DFT results

compound & symmetry & case & method & remark & result \\
\hline
Cu$_8$Hg$_4$PdGe$_3$Te$_8$S$_8$ & Imm2 & - & r2SCAN & - & mass per unit volume 6.32 g/cm^3; formation energy with respect to competing phases 119 meV per atom; E$_{coh}$ 3.02 eV/atom; DOS at the Fermi level 0.24 per eV per atom \\
Cu$_2$HgSiTe$_3$Se & Cm & - & HSE06+SOC & - & 300 K conductivity-to-relaxation-time ratio (undoped) 9.6e-06 ×10¹⁸ per Ω m s; 600 K conductivity-to-relaxation-time ratio (undoped) 0.0085 ×10¹⁸ per Ω m s; 900 K conductivity-to-relaxation-time ratio (undoped) 0.11 ×10¹⁸ per Ω m s \\
MgAgGa$_{14}$ & P4/mmm & - & r2SCAN & - & density of states at the Fermi level 0.34 per eV per atom \\
WC-type ZrTe(10$\bar{1}$0) deposited on cubic ScF$_3$(110) & - & - & r2SCAN+rVV10 & this method failed a lab check: work of separation & interfacial work of separation 0.52 J/m2 \\
KLiPuBr6 & P-31c & - & r2SCAN+U & - & local magnetic moment on Pu 4.03 Bohr magnetons; local magnetic moment on Br -0.04 Bohr magnetons \\
Sc$_4$GaS$_3$ & P6$_3$/mmc & (10$\bar{1}$3) slab & r2SCAN & - & surface energy per unit area 0.97 J/m2 \\
Hf$_2$C & P$\bar{3}$m1 & using the Ta$_2$C cell parameters & HSE06 & - & softest optical mode frequency at q = 0 (negative if unstable) 162.7 cm^-1 \\
TlCu$_2$Se$_2$ & P$\bar{3}$m1 & - & r2SCAN+rVV10 & - & volume per atom 21.3 Å^3/atom \\
HfNiSi$_3$ & Cmmm & - & r2SCAN & - & average interband ε₂ between 800 and 2500 nm 37 \\
Zr2PdAl3 & R-3m & +3% uniaxial strain along [1-100], other dimensions held & EAM (force field) & doubtful: it relaxed to a cell whose proportions differ from the given one's by over 8% & softest optical mode frequency at q = 0 (negative if unstable) 74.11 cm^-1 \\
niobium arsenide & P$\bar{6}$m2 & (10$\bar{1}$0) slab, outermost layer As, subsurface Nb & r2SCAN & - & workfunction 5.37 eV \\
LaY3Sc4O12 & Pm & at 300 K & r2SCAN & - & phonon thermal conductivity along the a axis 3.0 W m-1 K-1; lattice thermal conductivity along the b axis 2.8 W m-1 K-1; lattice thermal conductivity along the c axis 3.1 W m-1 K-1 \\
Si$_{0.96875}$Sn$_{0.03125}$/Si$_{0.78125}$Ge$_{0.1875}$Sn$_{0.03125}$ heterojunction, strained to Si$_{0.75}$Ge$_{0.25}$ (001) & - & - & HSE06+SOC & - & E$_c$(second layer) - E$_c$(first layer) 0.133 eV; E$_v$(first layer) - E$_v$(second layer) -0.151 eV; theoretical energy gap of the first layer 0.982 eV; theoretical energy gap of the second layer 0.964 eV \\
tetragonal BiOBr & P4/nmm & sheet, 1 layer & HSE06+D3 & - & mean NN distance 2.602 Å; thickness excluding van der Waals radii 5.709 Å; lattice constant a 3.887 Å \\
a-W-Al-Mo (28 at.% Al and 26 at.% Mo, balance W) & - & - & r2SCAN & a learned potential made the glass & mass density ρ$_m$ 12.287 g/cm^3; average atomic coordination 12.617; average bond length 2.835 Å; energy of formation ΔE$_f$ 0.173 eV/atom \\
hexagonal Ru(0001) deposited on rhombohedral Ti$_5$Al$_2$C$_3$(0001) & - & - & r2SCAN+rVV10 & - & interfacial work of separation 5.47 J/m2; shortest nearest-neighbour distance across the interface 2.52 Å; junction contact potential 0.380 eV \\